DFT results

Formula; Symmetry; System; Method; Result; expt.
Mn2Co3NiGe2; Pn-3m; double counting: fixed, kelvin: 600; PBEsol+DMFT at 600 K with a fixed double counting, paramagnetic; "paramagnet's gap by DMFT 0.0 eV; paramagnet's largest lasting local moment along one axis by DMFT 3.5 μB; largest instantaneous local moment along one axis by DMFT 3.64 μB"; -
ScAlN2; P4/mmm, no. 123; uniaxial [110] strain of +3.6%, laterally clamped; DFT (PBE); mean electron mass 0.27 m_e; -
LaCuW2O8; P-1, no. 2; -; r2SCAN meta-GGA; "density 6.93 g/cm³; energy above competing phases 23 meV/atom; cohesive energy 6.31 eV/atom"; -
Li2BeCl4; P-42m, no. 111; -; r²SCANh; "calculated least direct gap 7.49 eV; density 1.86 g/cm³; energy above competing phases 25 meV/atom"; -
LiMn3O4; P-4m2, no. 115; -; r2SCAN meta-GGA; "density 5.04 g/cm³; energy above competing phases 33 meV/atom; cohesive energy 4.84 eV/atom; states at Fermi level 0.19 per eV per atom"; -
Ba2ReO4; I4/mmm, no. 139; -; HSE06 hybrid DFT; "largest atomic moment 1.33 μB; magnetisation 0.00 T"; -
half-Heusler ZrCoBi; -; -; r2SCAN meta-GGA; energy of formation -0.42 eV/atom; -
scheelite-type PbMoO4; -; -; r2SCAN meta-GGA; electronic permittivity by r2SCAN 4.91; -
HgWO4; P2/c, no. 13; -; r²SCAN+rVV10; net moment 0.00 μB/atom; -
rock-salt KBr; Fm-3m; -; DFT (PBEsol); calculated smallest direct gap 4.328 eV; band gap = 7.4 eV (rock salt, mostly low-temperature values)
Na2RuTaO6; P21/c, no. 14; -; r2SCAN meta-GGA; calculated least direct gap 0.82 eV; -
Mo2RhAl5; P4/mmm; -; DFT (PBEsol); "density 6.059 g/cm³; mean distance to the nearest neighbour 2.691 Å; lattice constant a 3.805 Å; lattice constant c 8.132 Å; mean distance from the Mo site to its 12 nearest neighbours 2.754 Å"; -